Simulation summary

cubic perovskite F₃KMn, (210) surface plane, outermost layer half a layer of KF, subsurface MnF₂, from the bulk band edges by HSE06 => surface ionization energy 5.36 eV
LaIrO3 in Pnma, (001) surface, ending in 2 O over O, from the bulk band edges by r²SCAN => surface ionization energy 4.44 eV
ordered CuAlTe₀.₅Se₁.₅ in C2, (110) surface plane, outermost layer Cu, subsurface Se, from the bulk band edges by r²SCAN => surface ionization energy 5.09 eV
YTlGeBr6 in P312, (11-20) surface, 7.2 Å film by mBEEF => surface ionization energy 7.25 eV